DFT results

We ran r²SCAN on TaNb2Mn8Al intermetallic (space group P3m1, trigonal) and found that its stiffness coefficient c11 is 219 GPa, its stiffness coefficient c12 is 17.4 GPa, its stiffness coefficient c13 is 40.4 GPa, its stiffness coefficient c33 is 260 GPa, its stiffness coefficient c44 is 84.6 GPa and its stiffness coefficient c14 is -2.8 GPa.

We ran r²SCAN on Bi6MgO7(PO4)2 (space group C2, monoclinic) and found that its stiffness coefficient c44 is 17.2 GPa, its stiffness coefficient c55 is 33.7 GPa, its stiffness coefficient c66 is 27.5 GPa, its stiffness coefficient c15 is -13.8 GPa, its stiffness coefficient c25 is -3.4 GPa and its stiffness coefficient c35 is -12.8 GPa.

We ran r²SCAN on La2MnAlS6 (space group P21/c) and found that its stiffness coefficient c44 is 48.4 GPa, its stiffness coefficient c55 is 40.3 GPa, its stiffness coefficient c66 is 36.3 GPa, its stiffness coefficient c15 is -1.9 GPa, its stiffness coefficient c25 is -1.1 GPa and its stiffness coefficient c35 is -6.9 GPa.

We ran r2SCAN+U on strontium silver nickel fluoride (SrAgNiF6) (space group P2_1/c, monoclinic) and found that its stiffness coefficient c44 is 27.8 GPa, its stiffness coefficient c55 is 34.6 GPa, its stiffness coefficient c66 is 19.0 GPa, its stiffness coefficient c15 is 5.9 GPa, its stiffness coefficient c25 is -0.4 GPa and its stiffness coefficient c35 is 13.8 GPa.

When calcium silver carbide (Ca3AgC) (space group P-1, triclinic) is calculated with r²SCAN, the stiffness coefficient c11 is 40.6 GPa, the stiffness coefficient c12 is 25.3 GPa, the stiffness coefficient c13 is 16.6 GPa, the stiffness coefficient c22 is 42.0 GPa, the stiffness coefficient c23 is 14.6 GPa and the stiffness coefficient c33 is 40.0 GPa.

When AgAlP2S6 (space group C2, monoclinic) is calculated with r2SCAN+rVV10, the stiffness coefficient c44 is 7.3 GPa, the stiffness coefficient c55 is 8.4 GPa, the stiffness coefficient c66 is 39.3 GPa, the stiffness coefficient c15 is 0.6 GPa, the stiffness coefficient c25 is -1.1 GPa and the stiffness coefficient c35 is -0.2 GPa.

We ran r²SCAN on Ti3O5(SeO3) (space group P1, triclinic) and found that its stiffness coefficient c44 is 40.1 GPa, its stiffness coefficient c55 is 42.7 GPa, its stiffness coefficient c66 is 43.6 GPa, its stiffness coefficient c14 is -0.4 GPa, its stiffness coefficient c15 is -9.9 GPa and its stiffness coefficient c16 is -2.6 GPa.

We ran r²SCAN on ScIrZn (space group Cmcm) and found that its stiffness coefficient c11 is 248 GPa, its stiffness coefficient c12 is 114 GPa, its stiffness coefficient c13 is 127 GPa, its stiffness coefficient c22 is 186 GPa, its stiffness coefficient c23 is 102 GPa and its stiffness coefficient c33 is 192 GPa.

When Y2NiCuC (space group P4/mmm) is calculated with r²SCAN, the stiffness coefficient c11 is 206 GPa, the stiffness coefficient c12 is 41.9 GPa, the stiffness coefficient c13 is 54.0 GPa, the stiffness coefficient c33 is 283 GPa, the stiffness coefficient c44 is 36.4 GPa and the stiffness coefficient c66 is 35.1 GPa.

We ran r²SCAN on Zr3NbRu4 intermetallic (space group Pmmm, orthorhombic) and found that its stiffness coefficient c11 is 329 GPa, its stiffness coefficient c12 is 141 GPa, its stiffness coefficient c13 is 143 GPa, its stiffness coefficient c22 is 305 GPa, its stiffness coefficient c23 is 166 GPa and its stiffness coefficient c33 is 308 GPa.

When hafnium zirconium carbide (HfZrC) (space group P3m1, trigonal) is calculated with r²SCAN, the stiffness coefficient c11 is 321 GPa, the stiffness coefficient c12 is 64.1 GPa, the stiffness coefficient c13 is 50.1 GPa, the stiffness coefficient c33 is 258 GPa, the stiffness coefficient c44 is 22.6 GPa and the stiffness coefficient c14 is 27.1 GPa.

We ran r²SCAN on barium molybdenum oxide (Ba3MoO6) (space group R-3, rhombohedral) and found that its stiffness coefficient c15 is 6.5 GPa.